Simulation summary

KNa2AcI6 [No. 146]; r2SCAN+rVV10; unit cell volume (hexagonal axes) 1291 Å³; number of atoms in the cell 30
ThCu4Au [No. 216]; DFT (r2SCAN); unit-cell volume 374.9 Å³; number of formula units Z 4
cubic niobium carbide; optB88-vdW; unit cell volume 91.06 Å³; number of formula units Z 4
CsNaPdSe2 [No. 44]; DFT (LDA); cell volume V 270.9 Å³; number of formula units Z 2
YAgSi [P-62m]; DFT-PBEsol; unit cell volume 173.4 Å³; number of formula units Z 3
Ta3Nb3S8 [No. 6]; PET-MAD-S 1.6 (machine-learned potential); unit cell volume (14 atoms) 270.3 Å³; volume per atom 19.30 Å³
BaPtSi [P213]; DFT (r2SCAN); unit cell volume 297.5 Å³; number of formula units Z 4
In5P4Sb [No. 119]; AM05; cell volume (20 atoms) 544.6 Å³; volume per atom 27.23 Å³
Y2Fe2O3S3 [P-4m2]; MACE-MPA-0 (machine-learned potential); unit-cell volume (Z = 1) 168.6 Å³
Sr3Ca3SeTeS4 [No. 5]; DFT (r2SCAN); conventional cell volume 1320 Å³; number of atoms in the cell 48
NiAu6Cu5 [No. 71]; DFT (r2SCAN); cell volume (Z = 2) 346.0 Å³
Ti5In2 [No. 12]; DFT-PBEsol; unit cell volume 246.8 Å³; number of atoms in the cell 14; volume per atom 17.63 Å³
Er4SbAs3 [No. 221]; r2SCAN+rVV10; volume of the unit cell 198.4 Å³; number of atoms in the cell 8; volume per atom 24.80 Å³
Rb2NbBr6 [No. 225]; rSCAN; volume of the conventional unit cell (36 atoms) 1187 Å³
GeBr2 (germanium dibromide) [No. 58]; optB86b-vdW; unit-cell volume (Z = 2) 176.3 Å³; volume per atom 29.38 Å³
Cd2SSe [No. 160]; PBE+D3(BJ); conventional cell volume (hexagonal axes, 12 atoms) 324.7 Å³; volume per atom 27.06 Å³